Calculated properties

When AlPb$_3$ (Pm$\bar{3}$m) is calculated with GGA-PBEsol (remark: doubtful: the cell and its end members may not have kept one structure), the enthalpy of mixing ΔH$_{mix}$ with respect to pure Fm$\bar{3}$m lead and Fm$\bar{3}$m aluminum is 176.6 meV per atom.